DFT results

Crystal  Symmetry  Method  Result
NbFeGa  #74  r²SCAN  second-order elastic constant C$_{44}$ 112 GPa; second-order elastic constant C$_{55}$ 102 GPa; second-order elastic constant C$_{66}$ 101 GPa
NdPS  #62  r²SCAN  second-order elastic constant C$_{44}$ 39.9 GPa; second-order elastic constant C$_{55}$ 39.3 GPa; second-order elastic constant C$_{66}$ 44.8 GPa
α-beryllium sulphate  -  r²SCAN  second-order elastic constant C$_{16}$ -3.5 GPa
Na(H$_{2}$SO$_{4}$)$_{3}$(HSO$_{4}$)  #1  r2SCAN+rVV10  second-order elastic constant C$_{45}$ 3.8 GPa; second-order elastic constant C$_{46}$ -1.7 GPa; second-order elastic constant C$_{56}$ -2.5 GPa
Sr$_{2}$CaPd$_{2}$  #71  r²SCAN  second-order elastic constant C$_{44}$ 3.5 GPa; second-order elastic constant C$_{55}$ 26.1 GPa; second-order elastic constant C$_{66}$ 20.0 GPa
CaInSb  #63  r2SCAN+rVV10  second-order elastic constant C$_{11}$ 84.3 GPa; second-order elastic constant C$_{12}$ 20.6 GPa; second-order elastic constant C$_{13}$ 18.6 GPa; second-order elastic constant C$_{22}$ 81.9 GPa; second-order elastic constant C$_{23}$ 28.6 GPa; second-order elastic constant C$_{33}$ 94.3 GPa
Sr$_{2}$Pd$_{2}$Sn  #15  r²SCAN  second-order elastic constant C$_{46}$ 0.7 GPa
C$_{9}$H$_{11}$NOS  #2  r2SCAN+rVV10  second-order elastic constant C$_{24}$ -1.1 GPa; second-order elastic constant C$_{25}$ -0.1 GPa; second-order elastic constant C$_{26}$ 0.8 GPa; second-order elastic constant C$_{34}$ 5.0 GPa; second-order elastic constant C$_{35}$ -3.2 GPa; second-order elastic constant C$_{36}$ -1.7 GPa